Calculated properties

* Pb2 S1 Se1 [I4₁/amd, #141], at p = 2 GPa: PBEsol (remark: without LO-TO splitting) top zone-centre optical mode 189 cm⁻¹
* Ag1 Fe4 Zr5 [P4/mmm, #123]: r2SCAN EFG V_zz (Ag) -3.98 ×10²¹ V/m², asymmetry parameter η of the Ag EFG tensor 0.00
* La1 Pt4 Y2 [Immm, #71]: r2SCAN R at λ = 450 nm 51 %, R at λ = 550 nm 46 %, R at λ = 633 nm 42 %, R at λ = 650 nm 41 %
* BaC2O4·H2O [C2/m]: r2SCAN compression modulus 45 GPa
* Cl12 F4 Fe4 Si1 [F4̄3m, #216]: r2SCAN+U+rVV10 maximum on-site magnetic moment 4.02 Bohr magnetons, spontaneous magnetization 0.00 T, energy change from FM to the most stable non-FM ordering -105 meV per magnetic atom
* Al5 In1 P2 Sb4 [Cm, #8]: PET-OMat-S (machine-learned potential) compression modulus 53 GPa
* (100) B10 Rh1 Y2 surface [Pbam, #55], terminated by B over B and Y: r2SCAN workfunction 4.16 eV
* Co2 Ge3 Mo1 [Pmc2₁, #26]: r2SCAN EFG V_zz (Mo) 3.73 ×10²¹ V/m², asymmetry parameter η of the Mo EFG tensor 0.01, Mo NQCC (absolute value) 1.98 MHz, max. NQR freq. (Mo) 0.595 MHz
* B6 Eu1 [Pm3̄m, #221], at the r²SCAN equilibrium geometry: HISS calculated bandgap energy 0.00 eV
* B3 V1 Zr1 [Cmcm, #63]: r2SCAN zirconium 4d density of states at the Fermi energy per eV per zirconium atom 0.20, vanadium 3d density of states at the Fermi energy per eV per vanadium atom 0.64, boron 2p density of states at the Fermi energy per eV per boron atom 0.046
* Fe1 Hf1 Ni1 Si2 [I4̄m2, #119], -2.4% strain along [001], no Poisson relaxation: PET-OMat-S (machine-learned potential) min. optical phonon freq. at Γ (imag. as negative) 137.9 cm⁻¹
* Bi2 O5 Ti1 [Cmc2₁, #36]: r2SCAN refractive index for light polarized along the a axis 2.263, refractive index for polarisation parallel to the b-axis 2.254, refractive index for light polarized along the c axis 2.251
* Ag1 Al1 Cu2 [Pmmn, #59]: r2SCAN unscreened intraband plasma energy 7.85 eV, lowest bare plasma energy over all polarisations 7.30 eV, lowest plasmon energy 13.35 eV, plasmonic quality factor −ε_1/ε_2 at 633 nm 2.8, fraction of incident sunlight absorbed by an opaque specimen 22 %, visible light transmittance of a 10 nm film 54 %
* Bi1 Hg1 O1 Te1 [C2, #5]: r2SCAN average volume per atom 24.7 Å3/atom
* B1 Ga2 In1 P1 Sb3 [Cm, #8], (010) biaxial strain, ε_∥ = +2%, ε_⊥ = 0: PBEsol min. optical phonon freq. at Γ (imag. as negative) 36.87 cm⁻¹
* Ba12 Pt5 Rh1 [C2/m, #12]: r2SCAN+rVV10 calculated bandgap energy 0.00 eV
* Fe1 Mn3 Ni12 [Cmmm, #65], neutral Fe on the Mn site (FeMn) (site 2 of 2), cell size N_atoms = 32: PBEsol density of states N(E) averaged over approximately E_F ± 0.4 eV 0.920 states/eV per atom, spin polarization near the Fermi level -4.84 %, net spin magnetic moment per cell 38.58 Bohr magnetons, maximum local spin moment 3.178 Bohr magnetons
* K2 O3 Re1 [P6₃/mcm, #193]: r2SCAN formation energy relative to the convex hull 0.0 meV per atom, crystal binding energy relative to isolated atoms 4.81 eV atom⁻¹, ρ_calc 4.82 g/cm³, DFT+SOC formation energy -1.836 eV atom⁻¹
* Br1 Ca2 I5 K2 [P1, #1]: HSE06 largest normal-mode wavenumber at the simulation cell's Brillouin-zone center 192.3 cm⁻¹, mixing energy relative to KCaBr₃ and KCaI₃ in the R3̄ structure 3.361 meV per atom
* MnScO3 [P63cm]: r2SCAN+U formation energy relative to the convex hull 0.0 meV per atom, ρ_calc 4.47 g/cm³; vs expt.: density = 4350 kg/m³
* In1 Sb5 Se4 Te5 [Cm, #8], 2D form, 2-layer-thick film: r2SCAN+D3(BJ) (remark: doubtful) surface ionisation energy 4.85 eV
* SrAg6Al6 [Immm]: r2SCAN imaginary part of the interband dielectric function at 0.5 eV 99, imaginary part of the interband dielectric function at 0.75 eV 79, imaginary part of the interband dielectric function at 1 eV 56, imaginary part of the interband dielectric function at 1.25 eV 40, imaginary part of the interband dielectric function at 1.5 eV 32, imaginary part of the interband dielectric function at 2 eV 21
* C₁₈H₄₈Ge₅ [R3, #146]: r2SCAN+rVV10 valence-band separation E_v1 − E_v2 0.01 eV
* Os(0001)/monolayer MoSi₂N₄: r2SCAN+rVV10 with HSE06 band edges (remark: this method failed a lab check: a barrier's change between two contacts, against spectra) E_c − E_F at the interface 1.01 eV, E_F − E_v at the interface 1.37 eV